DFT results

Calculations on SrPtP (No. 187) with PET-OMAD-S (machine-learned potential) yield a unit cell volume of 64.31 Å³ and a number of formula units Z of 1.
With OFR2, we obtain for LaCo$_{2}$B$_{2}$ (No. 139) a unit cell volume (Z = 2) of 129.5 Å³.
Calculations on IrGe2 (Fm-3m) with GGA-PBEsol yield a unit cell volume (Z = 4) of 206.1 Å³.
Calculations on Sr2CeO4 (Pbam) with r²SCAN yield a unit cell volume (Z = 2) of 228.8 Å³.
With r²SCAN, we obtain for YMn2GeC (Cmcm, orthorhombic) a unit cell volume of 300.8 Å³ and a number of formula units Z of 4.
With PET-OMAD-S+D3(BJ) (machine-learned potential), we obtain for In$_{3}$PAsSb (No. 156) a unit cell volume (Z = 4) of 679.5 Å³ and a volume per atom of 28.31 Å³.
Calculations on LuO2 (C2/m) with r²SCAN yield a unit cell volume (Z = 4) of 146.5 Å³.
With r²SCAN+rVV10, we obtain for Na$_{6}$OTe$_{2}$ (No. 164) a unit cell volume of 205.5 Å³ and a number of formula units Z of 1.
Calculations on Ba2Sr2SbBr5 (Immm) with GGA-PBEsol (remark: doubtful: two programs disagree under PBEsol) yield a unit cell volume of 745.8 Å³ and a number of atoms in the cell of 20.
Calculations on RbSmO$_{2}$ (No. 166) with r²SCAN yield a unit cell volume (hexagonal axes) of 217.9 Å³, a number of formula units Z of 3 and a volume per atom of 18.16 Å³.
Calculations on Rb5US5 (C2/m) with r²SCAN+rVV10 yield a unit cell volume of 739.9 Å³ and a number of formula units Z of 2.
With GGA-PBEsol, we obtain for RhNi3 (I4/mmm) a unit cell volume of 90.36 Å³, a number of formula units Z of 2 and a volume per atom of 11.30 Å³.